Calculated properties

r2SCAN run on triclinic Ag2CdO4Si in P1, triclinic, non-spin-polarized finished: calculated Eg = 0.83 eV
r2SCAN+rVV10 with HSE06 band edges run on monolayer PtS2 on Pb(111) (remark: this method failed a lab check: a barrier's change between two contacts, against spectra) finished: electron Schottky barrier = 0.790 eV, hole Schottky barrier = 1.86 eV
r2SCAN+rVV10 run on LaYO3(001) deposited on HfPdSn(110) finished: work of separation W_sep = 2.59 J/m², minimum atom–atom distance between film and substrate = 1.97 angstrom, interfacial dipole shift = -2.88 eV
HSE06 run on orthorhombic O8P2Rb2V in P212121, orthorhombic finished: calculated minimum direct energy gap = 4.40 eV
r2SCAN+rVV10 shifted to the HSE06 gap run on rhombohedral Nd3Rb4Se8Sm in R-3m, rhombohedral (remark: 4f levels left out) finished: calculated E_onset − Eg = 0.56 eV, direct absorption onset at α = 10 μm⁻¹ = 3.31 eV, direct optical absorption coefficient α at λ = 589 nm = 0.00 per μm, theoretical maximum power conversion efficiency of a 0.5 μm thick solar cell from direct absorption = 2.4 %
PBEsol run on rhombohedral AsBi4GaIn4 in R3m, rhombohedral (remark: metallic, and in good metals electrons carry most of the heat; the lattice part leaves out scattering by electrons, so may be too high) finished: softest optical mode frequency at q = 0 (negative if unstable) = 18.71 cm^-1, κph(300 K) perpendicular to the c axis = 2.365 W/(m K)
r2SCAN+rVV10 run on monoclinic Nd2PrRb3Te6 in C2/m, monoclinic (remark: 4f levels left out) finished: hull distance = 0.0 meV atom⁻¹, density = 5.14 g cm⁻³, ΔEf with SOC = -1.659 eV atom⁻¹
HSE06 run on cubic CdCs2F6Hg in Fm-3m, cubic finished: calculated Eg = 3.71 eV
HSE06 run on Rb2RuCl4F2 in C2/m finished: calculated Eg = 2.32 eV
r2SCAN+rVV10 run on monoclinic BaP2 in P21/c, monoclinic finished: modulus of rigidity = 24 GPa, Young's modulus E = 60 GPa
r2SCAN run on Li2BeSiO4 in C2221 finished: density = 2.65 g cm⁻³, E_compound − E_competing phases = 7 meV atom⁻¹, atomisation energy per atom = 5.70 eV atom⁻¹ [experimental value: Li2BeSiO4 (liberite, Pc): density = 2.688 g/cm³]
PBEsol run on orthorhombic BaGa2Se4 in Cccm, orthorhombic, +2.25% (010) biaxial strain, out-of-plane dimension fixed finished: calculated Eg = 1.75 eV